First-principles data

We ran r²SCAN+rVV10 on the (110) surface of SnGeS3 (P21/c) (ending in Sn over S, from the bulk band edges) and found that its surface ionization energy is 5.2 eV.
When a fluorine–fluorine defect pair (F<sub>N</sub>–F<sub>N</sub>) in wurtzite GaN is calculated with HSE06, the E<sub>bind</sub> (E<sub>F</sub> at the VBM, positive if bound) is -1.74 eV, the E<sub>bind</sub> (E<sub>F</sub> at midgap, positive if bound) is -1.16 eV, the E<sub>bind</sub> (E<sub>F</sub> at the CBM, positive if bound) is 1.22 eV and the E<sub>bind</sub> (neutral pair from neutral constituents, positive if bound) is 1.22 eV.
When Mn 2p core-level photoemission in NiMnF<sub>6</sub> (#148) (reference: ferromagnetic MnP, in space group 62) is calculated with r2SCAN, the initial-state contribution to the core-level shift is 1.25 eV.
When Ru<sub>2</sub>GeSb (#26) is calculated with r2SCAN, the shear modulus is 84.6 GPa, the Young's modulus is 216 GPa, the Poisson's ratio is 0.28, the volumetric mass density is 9.92 g cm⁻³, the hydrostatic bulk modulus is 162 GPa and the elastic anisotropy index Aᵁ is 0.23.